Simulation summary

## Mg5ZnO6 [P31m]
optB88-vdW results
energy of mixing from ZnO and MgO in the P63mc structure: -7.456 meV/atom